Computed values

* tetragonal AgAlTe2 [I-42d, No. 122]: DFT-r2SCAN rms deviation of aluminum atoms from their equilibrium positions along one axis at 0 K 5.5 pm, rms deviation of aluminum atoms from their equilibrium positions along one axis at 300 K 11.7 pm, rms deviation of silver atoms from their equilibrium positions along one axis at 0 K 5.3 pm, rms deviation of silver atoms from their equilibrium positions along one axis at 300 K 17.2 pm, rms deviation of tellurium atoms from their equilibrium positions along one axis at 0 K 4.2 pm, rms deviation of tellurium atoms from their equilibrium positions along one axis at 300 K 12.2 pm
* monoclinic AgInTeSe [Cc, No. 9]: DFT-r2SCAN rms deviation of selenium atoms from their equilibrium positions along one axis at 0 K 4.7 pm, rms deviation of selenium atoms from their equilibrium positions along one axis at 300 K 14.1 pm, rms deviation of silver atoms from their equilibrium positions along one axis at 0 K 5.7 pm, rms deviation of silver atoms from their equilibrium positions along one axis at 300 K 19.9 pm, rms deviation of indium atoms from their equilibrium positions along one axis at 0 K 4.5 pm, rms deviation of indium atoms from their equilibrium positions along one axis at 300 K 13.7 pm
* wurtzstannite Cu2ZnSiSe4: DFT-r2SCAN rms deviation of selenium atoms from their equilibrium positions along one axis at 0 K 4.2 pm, rms deviation of selenium atoms from their equilibrium positions along one axis at 300 K 9.3 pm
* tetragonal BaSr2PbF8 [I4/mmm, No. 139]: DFT-r2SCAN rms deviation of lead atoms from their equilibrium positions along one axis at 0 K 3.4 pm, rms deviation of lead atoms from their equilibrium positions along one axis at 300 K 9.2 pm